{"formula": "Cs2RbFeF6", "sg": "Fm-3m", "xc": "r²SCAN+rVV10", "net moment [μB/atom]": 0.50}
{"formula": "F8Sb2V", "sg": "C2/c, no. 15", "xc": "r²SCAN+U", "mean Bader charge (V) [e]": 1.63, "mean Bader charge (Sb) [e]": 2.22, "mean Bader charge (F) [e]": -0.76}
{"formula": "ordered CdTe0.25Se0.25S0.5", "sg": "I-42m, no. 121", "xc": "r²SCAN+rVV10", "electrons per atom (filled shells, Cd 4d)": 10, "band centre from the valence band top (filled shells, Cd 4d) [eV]": -7.95, "electrons per atom (filled shells, Te 5s)": 1.9, "band centre from the valence band top (filled shells, Te 5s) [eV]": -10.50, "electrons per atom (filled shells, Te 5p)": 5.1, "band centre from the valence band top (filled shells, Te 5p) [eV]": -1.62}
{"formula": "intermetallic TiTa2Rh3", "sg": "Cmmm, no. 65", "xc": "r2SCAN", "electrons per atom (filled shells, Ti 3d)": 2.8, "band centre from the Fermi level (filled shells, Ti 3d) [eV]": -2.50, "electrons per atom (filled shells, Ta 5d)": 3.9, "band centre from the Fermi level (filled shells, Ta 5d) [eV]": -2.80, "electrons per atom (filled shells, Rh 4d)": 8.2, "band centre from the Fermi level (filled shells, Rh 4d) [eV]": -3.37}
{"formula": "Cd3ZnTe4", "sg": "P-43m", "case": "at 300 K", "xc": "r²SCAN+rVV10", "lattice thermal conductivity [W/(m K)]": 4.3, "isotopically pure lattice thermal conductivity [W/(m K)]": 4.3, "lattice thermal conductivity in 100 nm grains [W/(m K)]": 2.3, "lattice thermal diffusivity [mm²/s]": 3.5, "isochoric heat capacity [MJ/(m³ K)]": 1.23, "heat capacity weighted anharmonic linewidth percent of frequency": 2.0}
{"formula": "Pm-3m NiAl(110) on a P4mm BaTiO3(110) substrate", "xc": "r²SCAN+rVV10 with HSE06 band edges", "remark": "this method failed a lab check: a barrier's change between two metals on one substrate", "electron barrier [eV]": 0.03, "hole barrier [eV]": 3.25}
{"formula": "potassium thallium fluoride (K4TlF5)", "sg": "I4/m, no. 87", "xc": "r2SCAN", "hole mass (in the ab plane) [m_e]": 23, "hole mass (along c) [m_e]": 0.47}
{"formula": "silicon", "case": "Si(i)–B(Si) center", "xc": "r2SCAN", "binding energy (positive if they attract) (B_Si(-1) + Si_i(+2) → B_Si–Si_i(+1)) [eV]": 1.08, "binding energy (positive if they attract) (B_Si(-1) + Si_i(0) → B_Si–Si_i(-1)) [eV]": 0.66}
{"formula": "amorphous hafnium lanthanum tantalum strontium oxide (La/(Hf+La+Ta+Sr) = 0.25, Ta/(Hf+La+Ta+Sr) = 0.23, Sr/(Hf+La+Ta+Sr) = 0.12)", "xc": "r²SCAN+rVV10", "remark": "a learned potential made the glass", "Cahill-Pohl minimum thermal conductivity at 300 K [W/(m K)]": 0.78, "Cahill-Pohl minimum thermal conductivity at high temperature [W/(m K)]": 0.84, "longitudinal speed of sound [km/s]": 4.40, "transverse speed of sound [km/s]": 2.24}
{"formula": "intermetallic SrRhSn3", "sg": "I4mm, no. 107", "xc": "r2SCAN", "reflectance (450 nm) [%]": 53, "reflectance (550 nm) [%]": 50, "reflectance (633 nm) [%]": 51, "reflectance (650 nm) [%]": 52}
{"formula": "zinc iron sulfide (ZnFe3S4)", "sg": "P-43m, no. 215", "xc": "PBEsol", "remark": "not the ground state; doubtful; without LO-TO splitting", "top optical phonon [cm-1]": 372}
{"formula": "Ag(NH3)CN", "sg": "Pbcm, no. 57", "xc": "r²SCAN+rVV10", "bulk over shear modulus": 2.95, "longitudinal sound speed [km/s]": 3.08, "transverse sound speed [km/s]": 1.49, "mean sound speed [km/s]": 1.67, "Debye temperature [K]": 226, "minimum lattice thermal conductivity [W/(m K)]": 0.70}
{"formula": "In0.0625Al0.0625Ga0.875As/GaAs on GaAs(001)", "xc": "HSE06 + spin-orbit coupling", "electron barrier from the first layer into the second [eV]": 0.045, "hole barrier from the first layer into the second [eV]": -0.004, "calculated first layer's gap [eV]": 1.264, "calculated second layer's gap [eV]": 1.304}
{"formula": "MoPd3", "sg": "R-3m", "case": "(11-20) surface, 4.1 Å film", "xc": "r2SCAN", "work function [eV]": 4.57}
{"formula": "strontium yttrium aluminum sulfide (Sr2YAlS5)", "sg": "Cmc2_1, no. 36", "case": "at 600 kelvin", "xc": "r2SCAN", "lattice thermal conductivity [W/(m K)]": 1.2, "isotopically pure lattice thermal conductivity [W/(m K)]": 1.3, "lattice thermal conductivity in 100 nm grains [W/(m K)]": 1.1, "lattice thermal diffusivity [mm²/s]": 0.74, "isochoric heat capacity [MJ/(m³ K)]": 1.68, "heat capacity weighted anharmonic linewidth percent of frequency": 3.8}
{"formula": "intermetallic SrAuSn4", "sg": "Cmcm, no. 63", "xc": "r2SCAN", "interband ε2 (0.5 eV)": 62, "interband ε2 (0.75 eV)": 53, "interband ε2 (1 eV)": 36, "interband ε2 (1.25 eV)": 29, "interband ε2 (1.5 eV)": 26, "interband ε2 (2 eV)": 26}
{"formula": "AsGa3Se3", "sg": "Cm, no. 8", "xc": "r²SCAN and r²SCAN+rVV10", "remark": "signs depend on the cell's orientation", "Pockels coefficient (r51) [pm/V]": -1.07, "Pockels coefficient (r13) [pm/V]": -0.75, "Pockels coefficient (r62) [pm/V]": 0.62, "Pockels coefficient (r33) [pm/V]": -0.46}
{"formula": "magnesium palladium phosphide (MgPd5P)", "sg": "P4/mmm, no. 123", "xc": "r2SCAN", "vibrational free energy (50 K) [meV/atom]": 32, "vibrational free energy (100 K) [meV/atom]": 29, "vibrational free energy (200 K) [meV/atom]": 10, "vibrational free energy (298 K) [meV/atom]": -18, "vibrational free energy (600 K) [meV/atom]": -149, "vibrational free energy (1000 K) [meV/atom]": -383}
{"formula": "Ba2RhPd", "sg": "P21/m", "xc": "r2SCAN", "nearest neighbours (Rh–Pd) [Å]": 2.59, "nearest neighbours (Ba–Rh) [Å]": 2.94}
{"formula": "cesium cadmium cobalt bromide (CsCdCo2Br8)", "sg": "R-3, no. 148", "xc": "r2SCAN", "Curie Weiss temperature [K]": 34}
{"formula": "NiAs-type titanium monosulfide", "case": "ε_biax = -0.8% in the (10-10) plane", "xc": "HSE06", "remark": "doubtful: the average over energy may be far from the value at the Fermi level itself, and can even change the other way", "density of states within about 0.2 eV of the Fermi level [states/eV per atom]": 0.345}
{"formula": "Zr2Zn3Al", "sg": "Pmm2", "xc": "r2SCAN", "states at the Fermi level per eV per atom of its element (Zr 4d)": 1.05, "states at the Fermi level per eV per atom of its element (Zn 3d)": 0.018, "states at the Fermi level per eV per atom of its element (Al 3p)": 0.16}
{"formula": "magnesium oxide", "experimental value": "band gap = 7.5 eV (rocksalt, direct)", "xc": "QSGW", "calculated smallest direct gap [eV]": 8.993}
{"formula": "HgCdTe2", "sg": "P3m1", "case": "Li on Cd's site, in the growth that favours it most", "xc": "r²SCAN+rVV10 with HSE06 band edges", "formation energy with Fermi level in mid gap [eV]": 0.34}
{"formula": "Cc Cu2SiS3(010) on top of C222_1 Y3TaO7(100)", "xc": "r²SCAN+rVV10 with HSE06 band edges", "valence offset (film less substrate) [eV]": 1.84, "conduction offset (film less substrate) [eV]": -0.72}
{"formula": "barium indium tantalate", "sg": "Fm-3m, no. 225", "case": "Ta(In) defect", "xc": "DD-RSH-CAM", "remark": "further charges may be stable", "transition level above valence band (-1/-3) [eV]": 6.37, "transition level below conduction band (-1/-3) [eV]": 0.78, "transition level above valence band (-3/-4) [eV]": 6.75, "transition level below conduction band (-3/-4) [eV]": 0.40}
{"formula": "TeO3", "sg": "R-3c", "case": "S on O's site", "xc": "r²SCAN with HSE06 band edges", "remark": "further charges may be stable", "unpaired electrons (charge +4)": 0.00, "unpaired electrons (charge +3)": 1, "unpaired electrons (charge +2)": 0.00, "unpaired electrons (charge 0)": 0.00}
{"formula": "ordered Cs0.5K0.5RbTe", "sg": "P-3m1, no. 164", "xc": "PBEsol", "density [g/cm³]": 3.986, "mean distance to the nearest neighbour [Å]": 3.640, "lattice constant a [Å]": 6.031, "lattice constant c [Å]": 7.911, "mean distance from the Rb site to its 7 nearest neighbours [Å]": 3.738}
{"formula": "intermetallic LaCoGa5", "sg": "P4/mmm, no. 123", "xc": "MACE-MPA-0 (machine-learned potential)", "lowest optical phonon at the zone centre (negative if imaginary) [cm⁻¹]": 31.70}
{"formula": "intermetallic SmMgPt", "sg": "P-62m, no. 189", "xc": "r2SCAN", "width of hyperbolic range [eV]": 0.00, "mean interband ε2 from 800 to 2500 nm": 39}
{"formula": "gold niobium telluride (Au3NbTe4)", "sg": "P-43m, no. 215", "case": "Bi(Te) defect, 1 of 16 replaced", "xc": "r²SCAN+rVV10+SOC", "remark": "doubtful: it includes the strain energy of another functional's geometry", "substitution energy [eV]": 1.22}
{"formula": "SSr3Te2", "sg": "I4/mmm, no. 139", "case": "at 300 kelvin", "xc": "r²SCAN+rVV10", "cubic forces at classical thermal displacements percent of harmonic": 18, "four phonon percent of heat carrying phonons scattering": 20, "tunnelling percent of conductivity": 5}